DFT results

## Fm-3m Al(110) on Pmn21 Ag3PSe4(010)
r2SCAN+rVV10 results
shortest distance across: 2.37 Å
interface dipole: -0.871 eV

## Mg2Si2P3Sb [C2]
r2SCAN results
formation energy: -0.4 eV per atom

## Li2SrSiO4 [#152]
r2SCAN results
refractive indices for light polarised (across c): 1.680
refractive indices for light polarised (along c): 1.684

## CsNaPtF6 [#149]
r2SCAN + spin-orbit coupling results
valence split off energy: 0.69 eV
valence spin splitting: 17 meV
conduction spin splitting: 18 meV